Q: What does GGA-PBEsol give for Sn2ZrPbO6 [Fm-3m, No. 225]?
A: The unit-cell volume (Z = 4) is 575.4 Å³.

Q: What does GGA-PBEsol give for Cd2Hg2SeTe3 [Ima2, No. 46]?
A: The unit-cell volume (32 atoms) is 1058 Å³.

Q: What does r²SCAN give for SrCu3 [P63/mmc]?
A: The unit-cell volume is 157.8 Å³, the number of atoms in the cell is 8 and the volume per atom is 19.73 Å³.

Q: What does r²SCAN give for Sc9Sb3N8 [P3m1, No. 156]?
A: The unit-cell volume (80 atoms) is 1265 Å³.

Task: estimate the r²SCAN result for AgCu2SbTe4 [I-42m, No. 121].
Answer: unit-cell volume 472.8 Å³, number of atoms in the cell 16 and volume per atom 29.55 Å³

Q: What does r²SCAN give for CrVO4 [Pnc2]?
A: The unit-cell volume (Z = 2) is 116.4 Å³.

Q: What does r²SCAN give for Nb2CuZn2Al [Cmcm, No. 63]?
A: The unit-cell volume is 350.6 Å³ and the number of atoms in the cell is 24.

Task: estimate the GGA-PBEsol result for Pb2SeTe [Cm, No. 8].
Answer: unit-cell volume 740.0 Å³ and number of formula units Z 6

Q: What does MS-PBEl give for BaRu2Sb2 [I4/mmm, No. 139]?
A: The unit-cell volume (Z = 2) is 241.3 Å³.

Task: estimate the bond-order (force field) result for hexagonal CdTe.
Answer: unit-cell volume 136.4 Å³ and number of formula units Z 2

Task: estimate the GGA-PBEsol result for Y2NBr3 [C2/m, No. 12].
Answer: unit-cell volume 623.2 Å³ and number of formula units Z 4

Task: estimate the r²SCAN result for ZrTiN2 [R-3m].
Answer: unit-cell volume (hexagonal axes) 258.7 Å³, number of formula units Z 6 and volume per atom 10.78 Å³

Q: What does CHGNet 0.3.0 (machine-learned potential) give for half-Heusler ScPtSb [F-43m]?
A: The unit-cell volume (Z = 4) is 263.5 Å³.

Task: estimate the r²SCAN result for AlAsO4 [P3121, No. 152].
Answer: unit-cell volume 248.0 Å³ and number of atoms in the cell 18

Task: estimate the r2SCAN+rVV10+SOC result for Pt5SbSi [P4/mmm, No. 123].
Answer: unit-cell volume 111.5 Å³ and number of formula units Z 1

Task: estimate the PBEsol+U result for Cs5CuO2Te [P4/mmm].
Answer: unit-cell volume (9 atoms) 327.1 Å³ and volume per atom 36.35 Å³

Q: What does r2SCAN+rVV10 give for Cd8Zn23FeTe32 [P-42m, No. 111]?
A: The unit-cell volume (Z = 1) is 1898 Å³ and the volume per atom is 29.65 Å³.

Task: estimate the MS2 result for NaAgTiWO6 [R3].
Answer: unit-cell volume (hexagonal axes) 343.2 Å³ and number of formula units Z 3

Q: What does LC-ωPBE give for AgAlTe2 [P3m1, No. 156]?
A: The unit-cell volume (4 atoms) is 102.2 Å³.

Q: What does HSE give for NbZn2Al [P4/mmm, No. 123]?
A: The unit-cell volume is 60.80 Å³ and the number of formula units Z is 1.

Q: What does LDA give for Na3TaSb2O9 [P-3m1, No. 164]?
A: The unit-cell volume is 176.3 Å³, the number of atoms in the cell is 15 and the volume per atom is 11.76 Å³.

Task: estimate the HSE result for chalcopyrite LiInTe2.
Answer: unit-cell volume (Z = 4) 530.2 Å³ and volume per atom 33.14 Å³

Q: What does r²SCAN give for CeHf2ON3 [Pnma]?
A: The unit-cell volume is 366.0 Å³ and the number of atoms in the cell is 28.

Q: What does GGA-PBE give for CuCr4VS8 [F-43m, No. 216] (remark: not the ground state)?
A: The unit-cell volume (Z = 4) is 988.7 Å³ and the volume per atom is 17.65 Å³.

Task: estimate the rMS-RPBEl result for Si5CGe4 [I-4m2, No. 119].
Answer: unit-cell volume 377.6 Å³ and number of formula units Z 2

Q: What does r2SCAN+U give for MgCoFe2Mo2O8 [C2/m, No. 12]?
A: The unit-cell volume is 315.6 Å³ and the number of formula units Z is 2.

Q: What does BEEF-vdW give for AgCuGa2 [Pmm2, No. 25]?
A: The unit-cell volume (4 atoms) is 66.23 Å³ and the volume per atom is 16.56 Å³.

Q: What does r2SCAN+rVV10 give for Ba6RhS2I3 [C2/m, No. 12]?
A: The unit-cell volume is 912.7 Å³, the number of formula units Z is 2 and the volume per atom is 38.03 Å³.

Q: What does PET-OMAD-S+D3(BJ) (machine-learned potential) give for AuCOBr [Pmmn, No. 59] (remark: doubtful: it relaxed to a cell whose proportions differ from the given one's by over 8%)?
A: The unit-cell volume (8 atoms) is 170.2 Å³.

Q: What does PET-OMAD-S (machine-learned potential) give for CuAg2Sn [C2/m, No. 12]?
A: The unit-cell volume (8 atoms) is 134.2 Å³.

Task: estimate the HSE result for Mg2Cd2S2TeSe [P4/mmm, No. 123].
Answer: unit-cell volume 176.4 Å³ and number of formula units Z 1

Q: What does GGA-PBEsol give for Ti3GeO8 [P3m1, No. 156]?
A: The unit-cell volume is 280.8 Å³, the number of atoms in the cell is 12 and the volume per atom is 23.40 Å³.